Simulation summary

## La₀.₅Bi₀.₅Al₀.₂₅Sc₀.₇₅O₃–BiSc₀.₇₅Al₀.₂₅O₃ heterointerface, pseudomorphic on Sr₀.₅Pb₀.₅TiO₃(001)
a dielectric-dependent hybrid+SOC results
remark: this method failed a lab check: barrier for electrons
ΔE_c (second layer relative to the first layer): -0.159 eV

## cubic ZrIrLiAl (space group #216)
DFT-r2SCAN results
elastic modulus C44: 80.66 GPa
VRH Poisson's ratio: 0.302
longitudinal sound speed in the polycrystalline material: 5.268 km/s
transverse sound velocity v_t of the polycrystalline aggregate: 2.807 km/s
Debye temperature from elastic constants: 373.6 K

## monoclinic CsHg₂Np₃Cl₁₂ (space group #12)
r2SCAN+U results
Fermi-level density of states: 0.11 per eV per atom

## tetragonal LiNa₂CuO₂ (space group #139)
TASK results
remark: doubtful
directionally averaged hole effective mass (harmonic mean): 3.248 m₀

## HoAs (100) (Fm-3m) deposited on YInO₃ (10-10) (P6₃cm)
r2SCAN+rVV10 results
remark: this method failed a lab check: work of separation
work of separation (WoS): 1.05 J/m2

## tetragonal TiPdPtGa (space group #119)
DFT-r2SCAN results
absolute value of the spin moment μ_S at the Ti site (SOC included): 0.42 μB
absolute value of the spin moment μ_S at the Pd site (SOC included): 0.20 μB
total spin moment (SOC included): 0.90 μB per formula unit

## Yb2MoN4 (space group Pnma)
DFT-r2SCAN results
mass density: 8.07 g cm⁻³
energy relative to the most stable decomposition products: -52 meV/atom
cohesion energy: 5.29 eV/atom

## tetragonal KAlTe₂ (space group #140), hole carriers
HSE06+SOC results
thermopower at 900 K for a doping level of 1e+18 cm⁻³: 708 uV/K
thermopower at 900 K for a doping level of 1e+19 cm⁻³: 509 uV/K
thermopower at 900 K for a doping level of 1e+20 cm⁻³: 312 uV/K
thermopower at 900 K for a doping level of 1e+21 cm⁻³: 123 uV/K